{"formula": "AlBAs2", "sg": "P-4m2", "xc": "optB88-vdW", "unit-cell volume (4 atoms) [Å³]": 74.80}
{"formula": "YNaCl4", "sg": "P3, #143", "xc": "r2SCAN+rVV10", "unit-cell volume [Å³]": 391.3, "number of atoms in the cell": 18}
{"formula": "SnIn2PbO6", "sg": "R-3, #148", "xc": "GGA-PBEsol", "unit-cell volume (hexagonal axes, 30 atoms) [Å³]": 472.6}
{"formula": "BiGaBa2O6", "sg": "Fm-3m, #225", "xc": "r²SCAN", "unit-cell volume (Z = 4) [Å³]": 559.0}
{"formula": "IrHoSi3", "sg": "I4mm, #107", "xc": "r²SCAN", "unit-cell volume [Å³]": 168.7, "number of formula units Z": 2}
{"formula": "HfCrCuSe4", "sg": "Imma, #74", "xc": "r²SCAN", "unit-cell volume [Å³]": 607.9, "number of formula units Z": 4}
{"formula": "ZrHfN2", "sg": "Pmma, #51", "xc": "PET-MAD-S 1.6 (machine-learned potential)", "unit-cell volume [Å³]": 94.23, "number of formula units Z": 2, "volume per atom [Å³]": 11.78}
{"formula": "Zr4AlC2P", "sg": "P-6m2", "xc": "LDA", "unit-cell volume [Å³]": 126.5, "number of atoms in the cell": 8}
{"formula": "Ir5Ti6", "sg": "Cmmm, #65", "xc": "GGA-PBEsol", "unit-cell volume [Å³]": 339.2, "number of formula units Z": 2}
{"formula": "AlMoTi2", "sg": "P4_2/mmc, #131", "xc": "LDA", "unit-cell volume (Z = 2) [Å³]": 121.2}
{"formula": "LiH3O2", "sg": "C2/m, #12", "xc": "HSE06+D3", "unit-cell volume (24 atoms) [Å³]": 174.5, "volume per atom [Å³]": 7.269}
{"formula": "ordered Cd0.25Zn0.75Se", "sg": "Amm2, #38", "xc": "r²SCAN", "unit-cell volume [Å³]": 406.9, "number of atoms in the cell": 16, "volume per atom [Å³]": 25.43}
{"formula": "zincblende SiGe", "xc": "r²SCAN", "unit-cell volume [Å³]": 170.5, "number of formula units Z": 4, "volume per atom [Å³]": 21.32}
{"formula": "CrFeCo2", "sg": "I-4m2", "xc": "MEAM (force field)", "unit-cell volume (Z = 2) [Å³]": 91.23}
{"formula": "Zn2HgMgS4", "sg": "I-42m, #121", "xc": "r²SCAN", "unit-cell volume [Å³]": 348.5, "number of formula units Z": 2}
{"formula": "ordered In0.75Ga0.25Te", "sg": "R3m, #160", "xc": "r2SCAN+D3(BJ)", "unit-cell volume (hexagonal axes) [Å³]": 828.8, "number of atoms in the cell": 24, "volume per atom [Å³]": 34.53}
{"formula": "iridium tetrafluoride", "sg": "P2_12_12_1, #19", "xc": "r²SCAN", "unit-cell volume (Z = 4) [Å³]": 250.8}
{"formula": "calcium nitride hydride", "sg": "Fd-3m, #227", "xc": "GGA-PBE", "unit-cell volume (64 atoms) [Å³]": 1032, "volume per atom [Å³]": 16.12}
{"formula": "InCoLa3", "sg": "C2/m, #12", "xc": "r²SCAN", "unit-cell volume (Z = 4) [Å³]": 602.4}
{"formula": "Zn5Y4Gd", "sg": "P4/mmm, #123", "xc": "PBE+U", "unit-cell volume [Å³]": 230.6, "number of formula units Z": 1}
{"formula": "double perovskite TiCoPr2O6", "xc": "r2SCAN+U", "unit-cell volume (20 atoms) [Å³]": 244.6}
{"formula": "Ge2SbAuTe5", "sg": "P3m1, #156", "xc": "LDA", "unit-cell volume (9 atoms) [Å³]": 232.5}
{"formula": "V3B2", "sg": "P4/mbm, #127", "xc": "r2SCAN+SOC", "unit-cell volume (Z = 2) [Å³]": 97.72}
{"formula": "Li4Sr3V2N6", "sg": "C2/m", "xc": "r2SCAN+rVV10", "unit-cell volume [Å³]": 390.6, "number of formula units Z": 2}
{"formula": "Zn2Mg2SiGeO8", "sg": "Cm, #8", "xc": "rigid-ion Morse (force field)", "unit-cell volume [Å³]": 305.9, "number of atoms in the cell": 28}
{"formula": "ZrHfCs4I12", "sg": "R-3m, #166", "xc": "PET-OMat-S (machine-learned potential)", "unit-cell volume (hexagonal axes, 54 atoms) [Å³]": 2603}
{"formula": "ZnMg4Te5", "sg": "R3m, #160", "xc": "r2SCAN+rVV10", "unit-cell volume (hexagonal axes) [Å³]": 969.6, "number of formula units Z": 3}
{"formula": "PdRb2Sb2", "sg": "Cmcm, #63", "xc": "r2SCAN+rVV10", "unit-cell volume (Z = 4) [Å³]": 693.8}
{"formula": "ZnSc3", "sg": "Pm-3m, #221", "xc": "GGA-PBEsol", "unit-cell volume (Z = 1) [Å³]": 81.48, "volume per atom [Å³]": 20.37}
{"formula": "Sn3RhSr3", "sg": "C2/m, #12", "xc": "r²SCAN", "unit-cell volume [Å³]": 850.6, "number of atoms in the cell": 28}
{"formula": "W2SeS3", "sg": "Pm", "xc": "r2SCAN+rVV10", "unit-cell volume (6 atoms) [Å³]": 112.6}
{"formula": "Al4CuNi2", "sg": "R-3m, #166", "xc": "GGA-PBEsol", "unit-cell volume (hexagonal axes, 21 atoms) [Å³]": 308.6, "volume per atom [Å³]": 14.70}